Simulation summary

wurtzite CdS (P63mc) by Stillinger-Weber (force field) => volume of the unit cell (Z = 2) 99.33 Å³
Ba1 Mg2 Si2 (I4/mmm) by r²SCAN+rVV10 => volume of the unit cell 236.5 Å³, number of formula units Z 2, volume per atom 23.65 Å³
Bi1 Co2 Dy5 (I4/mcm) by DFT-PBE => volume of the unit cell (Z = 4) 798.7 Å³, volume per atom 24.96 Å³
Al1 Co5 Cu1 (I4mm) by DFT-PBEsol => volume of the unit cell 152.2 Å³, number of formula units Z 2
barium fluorosilicate (BaSiF<sub>6</sub>) (R-3m) by DFT (r2SCAN) => volume of the unit cell (hexagonal axes) 313.4 Å³, number of formula units Z 3
GaCoF6 (R-3) by DFT-PBEsol => volume of the unit cell (hexagonal axes) 285.5 Å³, number of formula units Z 3
ordered Mg<sub>0.5</sub>Zn<sub>0.5</sub>KF<sub>3</sub> (Fm-3m) by hybrid DFT (HSE06) => volume of the unit cell 529.7 Å³, number of atoms in the cell 40, volume per atom 13.24 Å³
Bi6 Ca4 O13 (Amm2) by DFT (r2SCAN) => volume of the unit cell (Z = 2) 749.8 Å³
Ge1 Os1 (P2<sub>1</sub>3) by DFT (r2SCAN) => volume of the unit cell (8 atoms) 118.2 Å³, volume per atom 14.77 Å³
As2 Mn2 Nb1 Ni1 (Pmc2<sub>1</sub>) by DFT (r2SCAN) => volume of the unit cell 174.2 Å³, number of formula units Z 2
Ga3 Ge2 (I4/mmm) by DFT (r2SCAN) => volume of the unit cell 205.7 Å³, number of formula units Z 2
TiAuSi2 (P4/mmm) by HISS+SOC => volume of the unit cell 58.63 Å³, number of atoms in the cell 4
B2 C1 Sc2 (R-3m) by DFT (r2SCAN) => volume of the unit cell (hexagonal axes, Z = 3) 169.0 Å³, volume per atom 11.27 Å³
Ca1 Nb1 O3 (R-3m) by DFT-PBEsol => volume of the unit cell (hexagonal axes) 189.2 Å³, number of formula units Z 3
Ag2 As2 Cs2 Hg1 (C2/m) by r²SCAN+rVV10 => volume of the unit cell 541.1 Å³, number of formula units Z 2
Hf1 O6 Pb2 Sn1 (P4/mmm) by RPBE => volume of the unit cell (Z = 1) 147.2 Å³
manganese carbodiimide (MnCN<sub>2</sub>) (P6<sub>3</sub>/mmc) by hybrid DFT (HSE06) (remark: not the ground state) => volume of the unit cell 94.16 Å³, number of atoms in the cell 8
ferric sulfide (Fe<sub>2</sub>S<sub>3</sub>) (P-31c) by PET-OMat-S (machine-learned potential) => volume of the unit cell 287.4 Å³, number of formula units Z 4, volume per atom 14.37 Å³
In1 P6 Sc3 Y2 (Cm) by PET-OMat-S (machine-learned potential) => volume of the unit cell (Z = 2) 495.4 Å³
Na2CdSnO4 (I-4) by DFT-PBEsol => volume of the unit cell 255.1 Å³, number of atoms in the cell 16
Cr4 Mo2 V1 (C2/m) by DFT-PBEsol => volume of the unit cell 176.6 Å³, number of formula units Z 2
C<sub>5</sub>H<sub>16</sub>CrN<sub>2</sub>O<sub>4</sub> (P-1) by r²SCAN+rVV10 => volume of the unit cell (Z = 2) 435.7 Å³
Al1 La2 O6 Sc1 (P4/mmm) by DFT (r2SCAN) => volume of the unit cell 121.1 Å³, number of atoms in the cell 10, volume per atom 12.11 Å³
Hg2 S4 Se1 Zn3 (R3m) by PET-OMAD-S (machine-learned potential) => volume of the unit cell (hexagonal axes) 665.0 Å³, number of formula units Z 3